Calculated properties

1. BaCu₂ (P6/mmm): r²SCAN DOS(E_F) 0.44 per eV per atom
2. CaCO₃·6H₂O (C2/c): r2SCAN+rVV10 shifted to the HSE06 gap long-wavelength refractive index 1.53, high-frequency dielectric constant 2.34, refractive index at a wavelength of 589 nm 1.54, birefringence in the long-wavelength limit 0.092, Δn at 589 nm 0.096, Abbe value 78 [measured: refractive index = 1.535 (monoclinic, at 589 nm, middle principal value)]
3. CsCa(N₃)₃·H₂O (P-1), electrons as charge carriers: HSE06+SOC (PF/τ)_max (300 K) 8.7 ×10¹⁰ W/(m K² s), (PF/τ)_max (600 K) 13 ×10¹⁰ W/(m K² s), (PF/τ)_max (900 K) 14 ×10¹⁰ W/(m K² s)
4. ordered CdGe₀.₅Si₀.₅As₂ (I-4), C_As: r2SCAN+rVV10 with HSE06 band edges (-/0) charge transition level above the VBM 0.02 eV, (-/0) charge transition level below the CBM 0.99 eV
5. Li₃Ni₂SbO₆ (C2/m): r2SCAN+U Sb rms displacement from equilibrium along a, ⟨u_a²⟩^(1/2), at 298 K 0.053 Å, r.m.s. amplitude of vibration of antimony parallel to the b axis at 298 K 0.052 Å, u_rms,∥c(Sb, 298 K) 0.062 Å, O rms displacement from equilibrium along a, ⟨u_a²⟩^(1/2), at 298 K 0.072 Å, r.m.s. amplitude of vibration of oxygen parallel to the b axis at 298 K 0.072 Å, u_rms,∥c(O, 298 K) 0.075 Å
6. NiSe₄ (C2/c): r2SCAN+rVV10 formation energy -0.12 eV atom⁻¹
7. Mg₂NbBO₆ (Pnma): r2SCAN shifted to the HSE06 gap refractive index n_a at 589 nm 1.89, index of refraction for b-polarized light (589 nm) 1.98, refractive index along the c axis at 589 nm 1.92
8. Ca₃SiO (Imma), electrons as charge carriers: r2SCAN+SOC (remark: The undoped crystal's own electrons and holes change the coefficient by 10 μV/K or more up to 10¹⁸ per cm³ at 600 K and up to 10¹⁹ at 900 K, and the second set's often at heavier doping and lower temperature too. Those values, of which some even have their sign reversed, hang on the gap, and on giving electrons and holes the same relaxation time. r2SCAN usually makes a gap too narrow. HSE06 gives these bands a gap of 0.58 eV) thermoelectric power at 300 K and a carrier density of 1e+18 cm⁻³ -343 μV K⁻¹, thermoelectric power at 300 K and a carrier density of 1e+19 cm⁻³ -164 μV K⁻¹, thermoelectric power at 300 K and a carrier density of 1e+20 cm⁻³ -57 μV K⁻¹
9. V₁₂Al₃C₈ (P6₃/mcm): r²SCAN imaginary part of the interband dielectric function at 3 eV 15, imaginary part of the interband dielectric function at 5 eV 14
10. ordered BiSb₀.₅As₀.₅ (R-3m): r2SCAN+rVV10 C_abs/V of a small sphere in water (400–700 nm) 1.8 μm²/μm³, C_abs/V of a small sphere in water (700–1350 nm) 0.43 μm²/μm³
11. La₄SbSeS₂ (P2/m): r2SCAN+rVV10 elastic constant C46 26.5 GPa
12. NiCuAs (F-43m): PBEsol C44 19.55 GPa, unscreened plasma energy averaged over polarisation directions 6.928 eV, product of resistivity and electron mean free path, averaged over directions 6.993 10⁻¹⁶ Ω m², Poisson's ratio (Hill) 0.447, polycrystalline P-wave velocity 4.597 km s⁻¹, speed of sound (shear waves, polycrystal) 1.419 km s⁻¹
13. BiRuO₄ (Cmcm): r2SCAN and PBEsol+U high-frequency dielectric constant 14.7, ionic permittivity 59.7, index of refraction (n) 3.83, optical birefringence 0.891, reflectance in the transparent region below the gap 0.343, electronic contribution to the polarizability 15.2 Å³ per formula unit
14. LaYCu₂S₄ (P-3m1), -0.75% biaxial strain in the (11-20) plane: HSE06 computed lowest direct bandgap 3.427 eV
15. PdCrGeO6 (P42nm): r²SCAN absolute value of the nuclear quadrupole coupling constant of germanium 11.3 MHz, highest-frequency Ge NQR line 1.73 MHz
16. RhPtGaAl (P4mm): r²SCAN (remark: elastically unstable) elastic constant C11 209 GPa, elastic constant C12 253 GPa, elastic constant C13 144 GPa, elastic constant C33 363 GPa, elastic constant C44 81.0 GPa, elastic constant C66 90.1 GPa
17. Rb₂TaNiS₄ (Fddd): r2SCAN+rVV10 spontaneous magnetization 0.054 T
18. ThFe₅P₃ (Pnma): r²SCAN cell volume per atom 13.8 Å³/atom
19. InGa₂Te₂Se (Cm): rVV10 bulk modulus 24 GPa
20. Ca₂NiIr₃Ge₄ (P-4m2): r²SCAN bulk modulus 133 GPa
21. NaMgP (P4/nmm): r2SCAN+rVV10 bulk modulus 42 GPa
22. Pu₂Mo₃Si₄ (P2₁/c): r²SCAN local magnetic moment on Pu 4.62 μB
23. ScSbTe₃ (P3m1), temperature: 300: r2SCAN+rVV10 phonon thermal conductivity along the c axis at 300 K from r2SCAN Boltzmann transport calculations 0.74 W/m·K
24. Ag₂ZnSiO₄ (Pc): r²SCAN (remark: signs depend on the cell's orientation) electro-optical coefficient r11 5.80 pm/V, electro-optical coefficient r31 -2.55 pm/V, electro-optical coefficient r53 -1.83 pm/V, electro-optical coefficient r33 -0.58 pm/V, electro-optical coefficient r23 -0.51 pm/V, electro-optical coefficient r13 -0.49 pm/V
25. LaYRu (I4mm): r2SCAN+rVV10 CIELAB lightness 77, a* value 1, CIELAB b* 1, C* 2
26. Sr₂BiIrO₆ (P2₁/c): r²SCAN (remark: has imaginary modes; may be too low, without LO-TO splitting) phonon cutoff frequency 645 cm⁻¹
27. Pd₂Au₈Sn (C2/m): r²SCAN imaginary part of the interband dielectric function at 0.5 eV 98, imaginary part of the interband dielectric function at 0.75 eV 43, imaginary part of the interband dielectric function at 1 eV 24, imaginary part of the interband dielectric function at 1.25 eV 18, imaginary part of the interband dielectric function at 1.5 eV 16, imaginary part of the interband dielectric function at 2 eV 13
28. ZrMn₄As₂ (P4₂/mnm): r²SCAN largest magnetic moment from the spin density integrated over an atomic sphere 3.04 μB, average spin splitting within 1 eV below the valence band maximum 0.078 eV, average spin splitting in the lowest 1 eV of unoccupied states 0.075 eV, maximum current spin polarization 6 %, min E(other magnetic orders) − min E(altermagnetic orders) 43 meV per magnetic atom
29. Ca₂Ag₃InGe₄ (P-4m2): r²SCAN real permittivity ε′ at 633 nm 1.5, imaginary permittivity ε″ at 633 nm 17
30. PtNiCu₂Al₆ (P3m1): EAM (force field) cell volume per atom 15.9 Å³/atom
31. Sr₃Rh₂Sn₄ (C2/m): r²SCAN formation energy -0.69 eV atom⁻¹
32. CsLi3Ca4Br12 (Im-3): r2SCAN+rVV10 nearest-neighbour bond length d(Li–Br) 2.67 Å, nearest-neighbour bond length d(Ca–Br) 2.87 Å, nearest-neighbour bond length d(Cs–Br) 3.84 Å